According to SCAN, BaLaTi2N5 (P4/mmm) has a density of electronic states g(E) within roughly 0.2 eV on either side of the Fermi level of 0.592 states/eV per atom.

According to optB86b-vdW, tetragonal Ag5CsTe3 (P4_2/mnm) has a formation energy from the elements of -0.3 eV atom⁻¹.

According to r2SCAN, orthorhombic Pt10SrY (Pmmm) has an unscreened intraband plasma energy of 5.03 eV, a minimum Drude plasma frequency over polarization directions of 4.40 eV, a lowest plasmon energy of 21.34 eV, a negative of the ratio of the real to the imaginary part of the permittivity at 633 nm of 0.50, a solar absorptivity of the opaque material of 32 % and a visible light transmission (VLT) through a 10 nm film of 22 %.

According to r2SCAN+rVV10, triclinic LaSe4V (P-1) has a m_h* (5° from a) of 0.67 m0, a hole mass m_h at 7 degrees from [011] of 1.7 m0 and a hole mass m_h at 8 degrees from [01−1] of 2.8 m0.

At the r2SCAN level, orthorhombic O3RhTb (Pnma) (for T = 300 K) shows a κ_L of 5.7 W/(m K), a lattice contribution to thermal conductivity in the isotopically pure limit of 5.8 W/(m K), a polycrystalline lattice thermal conductivity (100 nm grain size) of 4.2 W/(m K), a lattice thermal diffusivity of 2.0 mm²/s, a volumetric heat capacity at constant volume of 2.81 MJ/(m³ K) and a heat-capacity-weighted anharmonic linewidth (% of frequency) of 2.1.

At the PBEsol level, monoclinic B2CMg2 (C2/m) shows a S-wave velocity of the polycrystalline material of 3.226 km s⁻¹ and a θ_D from elastic constants of 459.0 K.

According to r2SCAN, the (110) surface of Ba2Zn (I4/mmm) (5.7 Å film) has a γ_surf of 0.4 J m-2.

According to HSE06+BSE, trigonal Al2Ge2O8Sr (P-3) has an E_b (lowest direct exciton) of 0.989 eV, a lowest bright exciton energy of 4.880 eV and a refractive index at λ = 589 nm from the Bethe–Salpeter equation of 1.717.

At the HSE06 level, trigonal HgI6Ni2 (P-31m) shows a calculated minimum direct band gap of 2.33 eV and a calculated E_g^SOC of 1.94 eV.

According to r2SCAN with HSE06 band edges, substitutional F on the O site (F_O) in cubic Ni2O7Sc2 (Fd-3m) (Wyckoff site 48f, x = 0.34, y = 0.12, z = 0.12, chemical potentials fixed by the decomposition phases) (remark: further charges may be stable) has a defect formation energy at the valence band maximum (q = +1) of -0.59 eV, a defect formation energy at the valence band maximum (q = 0) of 1.04 eV and a defect formation energy at the valence band maximum (q = -1) of 3.84 eV.

At the r2SCAN level, tetragonal Al2Co2FeIrTi2 (P-4m2) shows a N(E_F) with SOC of 0.26 per eV per atom and a binding energy per atom relative to free atoms (SOC included) of 5.26 eV atom⁻¹.

At the r2SCAN+rVV10 with HSE06 band edges level, substitutional Eu on the Cd site (Eu_Cd) in stannite CdCu2SiTe4 (I-42m) shows a number of unpaired electrons in the 0 charge state of 7.

According to r2SCAN, ScMg2In (Amm2) has a spectral position of the reflectivity minimum of 400 nm and a reflectance R(λ_dip) of 52 %.

According to r2SCAN, CaPtO3 (P6322) has an average atomic basin volume of calcium from Bader analysis of 12.1 Å3, an average atomic basin volume of platinum from Bader analysis of 13.3 Å3 and an average atomic basin volume of oxygen from Bader analysis of 14.4 Å3.

At the r2SCAN level, orthorhombic Mg5Rh6Y (Cmmm) shows a single-crystal elastic constant C11 of 208 GPa, a single-crystal elastic constant C12 of 72.2 GPa, a single-crystal elastic constant C13 of 91.8 GPa, a single-crystal elastic constant C22 of 209 GPa, a single-crystal elastic constant C23 of 89.4 GPa and a single-crystal elastic constant C33 of 192 GPa.

At the r2SCAN level, orthorhombic Cu2NiTa (Pmmn) shows a N(E_F) with SOC of 0.50 per eV per atom and a binding energy per atom relative to free atoms (SOC included) of 5.03 eV atom⁻¹.